Calculated properties

K2Sc2TiS6 (C2/m) | DFT (r2SCAN) | field gradient Vzz (K): -2.54 ×10²¹ V/m² | field gradient's asymmetry (K): 0.11 | quadrupole coupling size (K): 3.70 MHz | highest NQR line (K): 1.85 MHz | field gradient Vzz (Sc): 0.27 ×10²¹ V/m² | field gradient's asymmetry (Sc): 0.27
K3Ac3SnS8 (R-3m) | r2SCAN+rVV10 | field gradient Vzz (Sn): -0.78 ×10²¹ V/m² | field gradient's asymmetry (Sn): 0.00
tetragonal BiOI (P4/nmm) | r2SCAN+rVV10 | field gradient Vzz (Bi): -9.05 ×10²¹ V/m² | field gradient's asymmetry (Bi): 0.00 | quadrupole coupling size (Bi): 92.3 MHz | highest NQR line (Bi): 15.4 MHz | field gradient Vzz (O): -1.21 ×10²¹ V/m² | field gradient's asymmetry (O): 0.00
N-melilite (Y₂Si₃O₃N₄) | DFT (r2SCAN) | field gradient Vzz (Y): 8.38 ×10²¹ V/m² | field gradient's asymmetry (Y): 0.76 | field gradient Vzz (N): -1.45 ×10²¹ V/m² | field gradient's asymmetry (N): 0.62 | quadrupole coupling size (N): 0.718 MHz | highest NQR line (N): 0.649 MHz
YCoRuB₂ (I-4m2) | DFT (r2SCAN) | field gradient Vzz (Y): -11.5 ×10²¹ V/m² | field gradient's asymmetry (Y): 0.00 | field gradient Vzz (Co): 3.92 ×10²¹ V/m² | field gradient's asymmetry (Co): 0.00 | quadrupole coupling size (Co): 39.8 MHz | highest NQR line (Co): 8.53 MHz
La₂Ir₂AsPO₂ (P4mm) | DFT (r2SCAN) | field gradient Vzz (As): -5.69 ×10²¹ V/m² | field gradient's asymmetry (As): 0.00 | quadrupole coupling size (As): 42.8 MHz | highest NQR line (As): 21.4 MHz | field gradient Vzz (P): -4.29 ×10²¹ V/m² | field gradient's asymmetry (P): 0.00
LuOs₃B₂ (P6/mmm) | DFT (r2SCAN) | field gradient Vzz (Lu): 12.6 ×10²¹ V/m² | field gradient's asymmetry (Lu): 0.00 | quadrupole coupling size (Lu): 1067 MHz | highest NQR line (Lu): 229 MHz | field gradient's asymmetry (B): 0.00
MgAg₆Ga (P-1) | DFT (r2SCAN) | field gradient Vzz (Mg): 1.66 ×10²¹ V/m² | field gradient's asymmetry (Mg): 0.08 | quadrupole coupling size (Mg): 7.98 MHz | highest NQR line (Mg): 2.39 MHz | field gradient Vzz (Ga): 8.04 ×10²¹ V/m² | field gradient's asymmetry (Ga): 0.10
La₄InSi (P2₁/m) | DFT (r2SCAN) | field gradient Vzz (Si): 1.93 ×10²¹ V/m²
Ca2RhC2 (P-3m1) | DFT (r2SCAN) | field gradient Vzz (Ca): 3.36 ×10²¹ V/m² | field gradient's asymmetry (Ca): 0.00 | quadrupole coupling size (Ca): 3.32 MHz | highest NQR line (Ca): 0.711 MHz | field gradient Vzz (Rh): -22.0 ×10²¹ V/m² | field gradient's asymmetry (Rh): 0.00
K2SnP2 (Ibam) | r2SCAN+rVV10 | field gradient Vzz (K): 2.28 ×10²¹ V/m² | field gradient's asymmetry (K): 0.89 | quadrupole coupling size (K): 3.33 MHz | highest NQR line (K): 1.87 MHz | field gradient Vzz (Sn): -1.59 ×10²¹ V/m² | field gradient's asymmetry (Sn): 0.46
MgFeBr₄ (C2/m) | r2SCAN+U+rVV10 | field gradient Vzz (Mg): 0.113 ×10²¹ V/m² | field gradient's asymmetry (Mg): 0.01 | quadrupole coupling size (Mg): 0.542 MHz | highest NQR line (Mg): 0.163 MHz | field gradient Vzz (Fe): 20.3 ×10²¹ V/m² | field gradient's asymmetry (Fe): 0.07
Y3Ni2PdAl3 (P-62m) | DFT (r2SCAN) | field gradient Vzz (Pd): 2.15 ×10²¹ V/m² | field gradient's asymmetry (Pd): 0.00 | quadrupole coupling size (Pd): 34.2 MHz | highest NQR line (Pd): 10.3 MHz | field gradient Vzz (Al): -0.10 ×10²¹ V/m² | field gradient's asymmetry (Al): 0.22
Sc3PdIn3Ge2 (P-62m) | DFT (r2SCAN) | field gradient Vzz (Sc): -0.05 ×10²¹ V/m² | field gradient's asymmetry (Sc): 0.66 | quadrupole coupling size (Sc): 0.272 MHz | highest NQR line (Sc): 0.056 MHz | field gradient Vzz (Pd): -0.19 ×10²¹ V/m² | field gradient's asymmetry (Pd): 0.00
Ba2PdCu2 (C2/m) | DFT (r2SCAN) | field gradient Vzz (Pd): 7.80 ×10²¹ V/m² | field gradient's asymmetry (Pd): 0.20 | quadrupole coupling size (Pd): 124 MHz | highest NQR line (Pd): 37.0 MHz
YCdInS₄ (Imma) | DFT (r2SCAN) | field gradient Vzz (Y): 2.31 ×10²¹ V/m² | field gradient's asymmetry (Y): 0.40 | field gradient Vzz (Cd): -0.176 ×10²¹ V/m² | field gradient's asymmetry (Cd): 0.82 | field gradient Vzz (In): -1.49 ×10²¹ V/m² | field gradient's asymmetry (In): 0.32